Simulation summary

| Crystal | Symmetry | Functional | Result |
|---|---|---|---|
| C4H10N4S2 | P21/c | r2SCAN+rVV10 | unit-cell volume (Z = 4) 841.6 Å³; volume per atom 10.52 Å³ |
| Sn6Se5 | C2/m, No. 12 | r2SCAN | unit-cell volume 604.5 Å³; number of atoms in the cell 22 |